[DFT (PBEsol)] Al2 S1 Se3 Tl2 in P3m1, No. 156, -3% biaxial strain parallel to (0001): lowest zone-center optical phonon frequency (negative if imaginary) = 30.55 cm⁻¹
[r2SCAN+U] Ca3CoNb2O9 (calcium cobalt niobium oxide) in P21/c, No. 14: bandgap pressure coefficient α_P = -17.9 meV/GPa, calculated dE_g/d ln V = 2.84 eV, calculated volume deformation potential of the minimum direct band gap = 3.06 eV, logarithmic volume derivative of the magnetic moment = -0.01, hydrostatic bulk modulus = 158 GPa
[DFT (r2SCAN)] CsCr3S3 (cesium chromium sulfide) in Fmmm, No. 69: minimum plasma energy ħω_p over all directions = 0.46 eV, plasma frequency maximized over polarization directions = 2.43 eV, Fermi velocity (RMS average) = 2.48 10⁵ m/s, resistivity–mean free path product = 33.0 10⁻¹⁶ Ω m², best-axis ρλ product = 21.5 10⁻¹⁶ Ω m², resistivity × electron MFP, worst axis = 456.4 10⁻¹⁶ Ω m²
[DFT (PBEsol)] As1 Mg2 P3 Si2 in C2, No. 5 (remark: doubtful): static relative permittivity = 12